Simulation summary

Within r²SCAN, FeCoPt in P63/mmc is found to have a net magnetic moment of 1.73 μB per atom.
CaPtAuIn2 in P4/nmm was studied in r²SCAN, where its formation energy equals -0.66 eV per atom.
Within r2SCAN + SOC, electrons in BaIrIn4 in Pmma (remark: The undoped crystal's own electrons and holes change the coefficient by 10 μV/K or more up to 10²¹ per cm³ at 300 K, up to 10²¹ at 600 K and up to 10²¹ at 900 K, and the second set's often at heavier doping and lower temperature too. Those values, of which some even have their sign reversed, hang on the overlap, and on giving electrons and holes the same relaxation time. HSE06 gives these bands no gap) is found to have a Seebeck coefficient at 900 K (doping 1e+18 per cm³) of 16 μV/K, a Seebeck coefficient at 900 K (doping 1e+19 per cm³) of 16 μV/K, a Seebeck coefficient at 900 K (doping 1e+20 per cm³) of 16 μV/K and a Seebeck coefficient at 900 K (doping 1e+21 per cm³) of 16 μV/K.
Pnma NiSi(001) on Pm-3m TmIn3(100) was studied in r2SCAN+rVV10, where its work of separation equals 2.38 J/m², its shortest distance across equals 2.61 Å and its contact potential equals 0.87 eV.
Within r²SCAN, SrPt6B4 in P-3m1 is found to have a resistivity times mean free path along worst axis of 18.5 ×10⁻¹⁶ Ω m².
Cu4PtO5 in P2/m was studied in r²SCAN, where its shear modulus equals 33.5 GPa, its Young's modulus equals 94.4 GPa, its Poisson ratio equals 0.41, its density equals 7.85 g/cm³, its hydrostatic bulk modulus equals 166 GPa and its universal anisotropy index equals 7.9.
Within PBEsol, In4N3Sb in P3m1 is found to have a lowest optical phonon at the zone centre (negative if imaginary) of 16.22 cm⁻¹.
NaScNb(PO4)3 in R3c was studied in r²SCAN, where its mean electron effective mass equals 8.60 electron masses.